Calculations on the junction between In0.1875Ga0.8125As0.6875Sb0.3125 and AlAs0.6875Sb0.3125 grown on AlAs0.6875Sb0.3125(001) with HSE06+SOC yield an electron barrier from the first layer into the second of 0.456 eV, a hole barrier from the first layer into the second of 0.491 eV, a calculated first layer's gap of 0.651 eV and a calculated second layer's gap of 1.599 eV. Calculations on monoclinic MnNaBr4 (No. 15) with r2SCAN+U+rVV10 shifted to the HSE06 gap yield a refractive index at 589 nm (at 19° from b) of 1.88, a refractive index at 589 nm (at 54° from c) of 2.25 and a refractive index at 589 nm (at 21° from a) of 2.76. With r2SCAN+U, we obtain for orthorhombic Cu3AsO4 (No. 31) a volume of 11.8 Å³/atom. With hybrid DFT (HSE06), we obtain for monoclinic MgNa2GeO4 (No. 7) a calculated least direct gap of 5.27 eV. Calculations on hexagonal AlCuTi4C2 (No. 187) with DFT (r2SCAN) yield a net moment of 0.08 μB/atom. Calculations on amorphous Fe74B15Zr11 with DFT (r2SCAN) (remark: a learned potential made the glass) yield a density of 7.302 g/cm³ and a formation energy of 0.005 eV/atom. Calculations on PtO2F (C2221) with DFT (r2SCAN) yield a lowest optical phonon at the zone centre (negative if imaginary) of 72.62 cm⁻¹. Calculations on rhombohedral MoF3 (No. 167) (for T = 600 K) with r2SCAN+U yield a median free path (heat carriers) of 10 nm, a median speed (heat carriers) of 3.0 km/s and a median lifetime (heat carriers) of 3.2 ps. Calculations on monoclinic Au2Pd2Zr (No. 12) with DFT (r2SCAN) yield a states at the Fermi level of 0.43 per eV per atom. Calculations on K2Zr(C2O4)3·2H2O (C2/c) with r2SCAN+rVV10 yield a volume of 12.7 Å³/atom. Calculations on monoclinic IrCuS2 (No. 12) with DFT (r2SCAN) yield an energy above hull of 79 meV/atom, a cohesive energy of 4.59 eV/atom, a density of 7.96 g/cm³ and a formation energy with spin-orbit coupling of -0.355 eV/atom. Calculations on hexagonal ScP (No. 187) (uniaxial [11-20] strain of -1.5%) with CHGNet 0.3.0 (machine-learned potential) yield an energy relative to the unstrained cell of 1.245 meV/atom and a uniaxial stress, positive in tension of -1.316 GPa. With DFT (r2SCAN), we obtain for tetragonal ordered PdIn0.2Al0.8 (No. 123) a bulk modulus of 159 GPa. With DFT (LDA), we obtain for cubic La3CAs (No. 221) an energy of formation of -0.39 eV/atom. Calculations on monoclinic SnB2S4 (No. 14) with DFT (r2SCAN) yield a hole mass (at 11° from a) of 0.86 m_e, a hole mass (along b) of 1.9 m_e and a hole mass (at 11° from the normal to the ab plane) of 2.5 m_e. With DFT (r2SCAN), we obtain for orthorhombic Sn2Al3Y3 (No. 63) a wavelength (dip in reflectance) of 520 nm and a reflectance (dip in reflectance) of 50 %. With DFT (r2SCAN), we obtain for orthorhombic CoTh2C (No. 63) a plasma frequency of 3.64 eV, a rms Fermi velocity of 4.16 ×10⁵ m/s, a resistivity times mean free path of 17.1 ×10⁻¹⁶ Ω m², a lowest plasma frequency of 1.36 eV, a highest plasma frequency of 4.57 eV and a resistivity times mean free path along best axis of 11.3 ×10⁻¹⁶ Ω m². With r2SCAN+rVV10, we obtain for triclinic C12H8N2NaO8P (No. 2) an electrons per atom (filled shells, N 2p) of 1.9, a band centre from the valence band top (filled shells, N 2p) of -7.60 eV, an electrons per atom (filled shells, H 1s) of 0.7 and a band centre from the valence band top (filled shells, H 1s) of -5.57 eV. Calculations on Hf2ZrCo2Pd2As4 (Pm) with DFT (r2SCAN) yield an elastic constant (C46) of 9.0 GPa. Calculations on orthorhombic Mg2Y3Ca2 (No. 65) with DFT (r2SCAN) yield a mean Bader basin volume (Ca) of 26.4 Å³, a mean Bader basin volume (Y) of 29.1 Å³ and a mean Bader basin volume (Mg) of 43.5 Å³. Calculations on tetragonal In3ScLa2 (No. 123) with DFT (r2SCAN) yield a quadrupole coupling size (Sc) of 4.46 MHz and a highest NQR line (Sc) of 0.956 MHz. With DFT (r2SCAN), we obtain for orthorhombic MnMgB4 (No. 55) a net moment of 0.00 μB/atom. Calculations on trigonal BGa3Al4N8 (No. 156) with rSCAN yield a calculated smallest direct gap of 3.646 eV. With DFT (r2SCAN), we obtain for trigonal Al2CaC2 (No. 164) an energy above hull of 0.0 meV/atom, a cohesive energy of 5.25 eV/atom and a density of 3.02 g/cm³. Calculations on Sr4ZrTi3O12 (Pmmm) with DFT (r2SCAN) yield an electron mass (along a) of 0.69 m_e, an electron mass (along b) of 0.92 m_e and an electron mass (along c) of 1.0 m_e. With hybrid DFT (HSE06), we obtain for copper-site silver (AgCu) in triclinic Nb2CuO6 (No. 2) (substitution level 1/4) (remark: not the ground state) a calculated gap between filled and empty levels of 2.120 eV, a net spin moment of the cell of 2 μB and a largest spin moment on one atom of 0.775 μB. With r2SCAN shifted to the HSE06 gap, we obtain for orthorhombic Rb2C3O3N3H (No. 63) an onset of direct absorption at 1 per μm of 6.03 eV, a calculated onset above band gap of 0.02 eV, an onset of direct absorption at 10 per μm of 6.05 eV, a direct absorption at 589 nm of 0.00 per μm and an efficiency of an ideal solar cell 0.5 μm thick by direct absorption of 0.0 %. With PET-OMat-S (machine-learned potential), we obtain for orthorhombic GaB4As5 (No. 44) a shear modulus (Hill average) of 87.98 GPa, a Young's modulus (Hill average) of 207.8 GPa, a Poisson's ratio (Hill average) of 0.181, a Vickers hardness (empirical estimate) of 13.29 GPa, a longitudinal speed of sound in a polycrystal of 6.601 km/s and a transverse speed of sound in a polycrystal of 4.120 km/s. With DFT (r2SCAN), we obtain for tetragonal Ru3V2Sc (No. 123) an elastic constant (C11) of 384 GPa, an elastic constant (C12) of 134 GPa, an elastic constant (C13) of 136 GPa, an elastic constant (C33) of 338 GPa, an elastic constant (C44) of 93.0 GPa and an elastic constant (C66) of 82.2 GPa. With mBEEF, we obtain for InBi (P4/nmm) (remark: doubtful: the k-mesh, or the interpolation on it, may be too coarse) a density of states within about 0.2 eV of the Fermi level of 0.231 states/eV per atom and a mean Fermi velocity of 6.434 10⁵ m/s. With r2SCAN+rVV10, we obtain for orthorhombic C4H2O3 (No. 19) an electrons per atom (filled shells, C 2p) of 2.4, a band centre from the valence band top (filled shells, C 2p) of -4.91 eV, an electrons per atom (filled shells, H 1s) of 0.7, a band centre from the valence band top (filled shells, H 1s) of -5.73 eV, an electrons per atom (filled shells, O 2p) of 4.5 and a band centre from the valence band top (filled shells, O 2p) of -3.37 eV. Calculations on rhombohedral Y3CeK4S8 (No. 166) with r2SCAN+rVV10 yield a magnetisation of 0.028 T.